First-principles data

MgInSnSb in P4mm
functional: DFT-PBEsol
conventional cell volume: 100.1 Å³
number of atoms in the cell: 4

BiSc₃O₄Cl₄ in #35
functional: r²SCAN+rVV10
unit-cell volume: 469.0 Å³
number of formula units Z: 2

ZnCuP₂O₇ in #1
functional: HISS
conventional cell volume: 120.4 Å³
number of formula units Z: 1

NaMn₃N₄ in #221
functional: DFT-r2SCAN
volume of the unit cell (Z = 1): 74.48 Å³